First-principles data

compound & symmetry & functional & result \\
\hline
BiGeSbO6 & P-31c & r2SCAN shifted to the HSE06 gap + SOC & static refractive index n(0) 2.14; electronic contribution to the dielectric constant 4.57; RI at 589 nm 2.22; birefringence in the long-wavelength limit 0.013; birefringence value (Δn) at λ = 589 nm 0.021; constringence 19 \\
Ti5V & Amm2 & r2SCAN & calculated energy band gap 0.00 eV \\
Ca9CdO10 & C2/m, no. 12 & r2SCAN + SOC & spin splitting of the valence band 0.00 meV; linear-in-k valence-band spin-splitting parameter 0.00 eV Å; CB spin splitting 0.00 meV; conduction band spin splitting parameter α_c 0.00 eV Å \\
AgBiVO5 & P-1, no. 2 & r2SCAN & C24 5.6 GPa; C25 1.6 GPa; C26 1.7 GPa; C34 2.2 GPa; C35 -4.8 GPa; C36 10.3 GPa \\